Calculated properties

We ran a model fitted to full electron-phonon transport (PBEsol, on bands fitted to HSE06's) on ScNaTe$_{2}$ [R$\bar{3}$m, #166] (remark: not converged) and found that its optimized power factor S²σ for electron doping (directional mean, model calibrated on full matrix elements) is 14 μW/(cm K²).

We ran HSE06 + spin-orbit coupling on AuK$_{2}$P [Cmcm, #63] and found that its intrinsic thermopower at 900 K is -681 uV/K.

We ran DFT (r2SCAN) on PuLa$_{2}$Ca$_{3}$N$_{6}$ [C2/m, #12] and found that its effective mass of electrons along the crystallographic b axis is 5.7 m_0 and its a-axis electron effective mass is 5.8 m_0.

When wolframite-type WMgO$_{4}$ (ε$_{biax}$ = +1% in the (001) plane) is calculated with PET-OMAD-S (machine-learned potential), the strain energy is 1.634 meV/atom and the average in-plane stress (σ$_{xx}$ + σ$_{yy}$)/2 (tensile > 0) is 2.343 GPa.

We ran DFT (r2SCAN) on Al$_{3}$Ga$_{5}$Sr$_{2}$ [Ibam, #72] and found that its plasma frequency ω$_{p}$ is 4.18 eV, its Fermi velocity v$_{F}$ (rms) is 8.00 ×10⁵ m/s, its ρ$_{0λ}$ product is 24.0 ×10⁻¹⁶ Ω m², its lowest plasma frequency ω$_{p}$ is 2.36 eV, its plasma frequency along the direction where it is highest is 4.94 eV and its ρλ product along the best axis is 17.7 ×10⁻¹⁶ Ω m².

When Li3Mn2FeO6 [C2/m] is calculated with hybrid DFT (HSE06), the largest sphere-integrated Fe moment magnitude is 3.96 μ_B, the largest sphere-integrated Mn moment magnitude is 3.29 μ_B and the largest sphere-integrated O moment magnitude is 0.20 μ_B.

When TiZrN [C2/m, #12] is calculated with DFT (r2SCAN), the bulk modulus B is 165 GPa.

We ran r2SCAN+rVV10 on the V$_{3}$B$_{2}$(110) [P4/mbm]/YAg(110) [Pm$\bar{3}$m] interface and found that its work of separation is 3.36 J m-2, its shortest distance across the interface is 2.30 Å and its CPD is 1.96 eV.